DFT results

- SnPO₃F (P2₁/c), S_F center, under the most favorable growth conditions for the defect: r2SCAN+rVV10 with HSE06 band edges energy of formation for net charge 0 with the electron chemical potential at the VBM 1.34 eV, energy of formation for net charge -1 with the electron chemical potential at the VBM 3.06 eV
- Hf3Zr3CoSb2 (P-62m): DFT (r2SCAN) elastic tensor component C11 227 GPa, elastic tensor component C12 88.2 GPa, elastic tensor component C13 81.0 GPa, elastic tensor component C33 200 GPa, elastic tensor component C44 93.3 GPa
- mitscherlichite (K₂CuCl₄·2H₂O): DFT (r2SCAN) in-plane (ab) electron effective mass 38 m₀, conduction-band effective mass along c 47 m₀
- VWO₄ (Pna2₁): r2SCAN+U total magnetic moment per atom 0.5 μB per atom
- NbCo₃Si₄ (R3): DFT (r2SCAN) (remark: without LO-TO splitting) highest phonon wavenumber at q = 0 (without LO–TO splitting) 438 cm-1
- Ag₂HgSnSe₃S (P1): r2SCAN+rVV10 calculated density 6.37 g/cm^3, E_compound − E_competing phases 14 meV atom⁻¹, cohesive energy of the solid 2.97 eV atom⁻¹
- NaNbOCl₄ (C2): r2SCAN+rVV10 electron effective mass at 3° from the c axis 0.72 m₀, electron effective mass along b 11 m₀, effective mass of conduction electrons along a direction inclined 3° to the reciprocal lattice vector a* 26 m₀
- Hf2Zr7 (P-62m), Nb substituting for Hf, 1 in 6: hybrid DFT (HSE06) density of states N(E) averaged over approximately EF ± 0.4 eV 0.847 states/eV per atom
- Ni₅Ga₂Te₄ (P-3m1): hybrid DFT (HSE06) calculated band-gap energy 0.0 eV
- GeVF5 (C2/c): r2SCAN+U Vzz at the Ge nucleus -14.4 ×10²¹ V/m², Ge quadrupolar asymmetry parameter ηQ 0.14, Ge NQCC (absolute value) 68.3 MHz, highest ν_NQR(Ge) 11.4 MHz, Vzz at the V nucleus -6.73 ×10²¹ V/m², V quadrupolar asymmetry parameter ηQ 0.90
- LiSrScF₆ (P-31c): DFT (r2SCAN) in-plane (ab) electron effective mass 33 m₀
- C₁₂H₉BrN₂ (P-1): r2SCAN+rVV10 energy above hull (E_hull) 219 meV atom⁻¹, cohesive energy of the solid 5.21 eV atom⁻¹, calculated density 1.76 g/cm^3
- β-InSe: PBEsol, with the gap widened to HSE06's ε∞ (scissor-corrected to the HSE06 gap) 6.8, total (electronic + ionic) dielectric constant with the gap shifted to that of HSE06 9.3
- Rb6HgSe4 (P63mc), (10-10) surface, ending in 2 Rb over Se, from the bulk band edges: r2SCAN+rVV10 surface electron affinity χ 1.8 eV
- Sc₄Zn₂Al₅ (P2/m): DFT (r2SCAN) Bader partial charge averaged over Sc sites 1.38 e, Bader partial charge averaged over Zn sites -1.18 e, Bader partial charge averaged over Al sites -0.63 e
- TiFeNiSn (F-43m): DFT (r2SCAN) maximum integrated spin magnetization within an atomic sphere 2.07 μB